DFT results

* Ba2PdAl3 (space group P6_3/mmc, hexagonal): DFT (r2SCAN) electronic DOS at the Fermi energy 0.56 per eV per atom
* Mg3Zn2Ga3 (space group Cmcm): DFT (r2SCAN) electronic DOS at the Fermi energy 0.29 per eV per atom
* LaPtGe3 (space group I4mm, tetragonal): DFT (r2SCAN) electronic DOS at the Fermi energy 0.25 per eV per atom
* Nb6Mo5Fe (space group Immm, orthorhombic): DFT (r2SCAN) electronic DOS at the Fermi energy 0.58 per eV per atom
* Cu5Au4Ga (space group P-1): DFT (r2SCAN) electronic DOS at the Fermi energy 0.29 per eV per atom
* ScMnSi2 (space group Pbam, orthorhombic): DFT (r2SCAN) electronic DOS at the Fermi energy 0.29 per eV per atom
* VCoAs (space group F-43m, cubic): DFT (r2SCAN) electronic DOS at the Fermi energy 0.80 per eV per atom
* Y4MgAl12 (space group Im-3m, cubic): DFT (r2SCAN) electronic DOS at the Fermi energy 0.46 per eV per atom